Computed values

crystal  symmetry  system  method  remark  result
Sr3Ta6Si4O26  No. 189  Li dopant on a Sr site, in the growth that favours it most  r2SCAN with HSE06 band edges  further charges may be stable  defect formation energy of the -1 charge state for E_F at the valence band edge 3.07 eV
B2NAs  -  sheet  DFT-HSE06  -  calculated direct band gap 2.159 eV
Rb3BiPu2Se6  No. 12  -  r2SCAN+rVV10 shifted to the HSE06 gap  -  calculated blueshift of the absorption onset from the bandgap 0.14 eV; optical absorption edge at 10 μm⁻¹ (direct transitions only) 4.11 eV; optical absorption coefficient for vertical transitions at a wavelength of 589 nm 0.00 per μm; ideal solar cell efficiency for a 0.5 μm thick absorber with direct absorption only 6.2 %
Rb2KSn2Cl7  C2/m  -  DFT-HSE06  -  calculated smallest direct gap 3.49 eV; calculated fundamental gap including spin–orbit effects 3.30 eV; calculated smallest direct gap including spin–orbit coupling (SOC) 3.35 eV
Ca5Cu2Sn5  Immm  -  DFT-r2SCAN  -  stiffness matrix element C44 18.5 GPa; stiffness matrix element C55 39.9 GPa; stiffness matrix element C66 35.2 GPa
LuYO2(O2)  No. 8  vacancy on the Lu sublattice  r2SCAN with HSE06 band edges  further charges may be stable  zero-phonon line for electron capture in charge state -2 3.46 eV; Franck-Condon shift d_FC for capture of an electron by a center of charge -2 1.27 eV; mean phonon energy of the q → q − 1 electron-capture transition with q = -2 90 meV; S (Huang–Rhys, lower bound) for e⁻ capture at q = -2 14.2; classical nonradiative multiphonon (NMP) barrier for electron capture in charge state -2 0.93 eV; luminescence band maximum for radiative capture of an electron by the defect with charge -2 2.18 eV
ZnGeN2 (010)/BiGaO3 (001)  -  -  r2SCAN+rVV10  -  work of separation 1.98 J m⁻²; shortest interatomic distance across the interface 1.80 Å; interface dipole potential step ΔV -0.51 eV
GaGeO3  No. 162  electrons in the conduction band  r2SCAN+SOC  -  thermopower S with 1e+18 carriers/cm³ at 600 K -429 μV K⁻¹; thermopower S with 1e+19 carriers/cm³ at 600 K -237 μV K⁻¹; thermopower S with 1e+20 carriers/cm³ at 600 K -84 μV K⁻¹
MnAl  No. 221  -1% biaxial strain in the (111) plane  DFT-HSE06  doubtful  energy relative to the unstrained structure 2.770 meV per atom
Mg9In4  No. 87  -  DFT-r2SCAN  -  ΔE_f -0.10 eV per atom
Ca2TiVO6  No. 12  -  r2SCAN+U  -  average spin moment m_s per V site including the moments it induces 1 μB
Ta8Nb3  C2/m  -  DFT-r2SCAN  -  shear modulus G 57.6 GPa; elastic modulus 157 GPa; Poisson's ratio ν 0.37; density 14.5 g cm⁻³; incompressibility K 195 GPa; universal anisotropy 0.01